Simulation summary

## β-caesium chloride
PW91 results
remark: doubtful: it includes the strain energy of another functional's geometry
energy relative to the CsCl-type phase: -53.56 meV/atom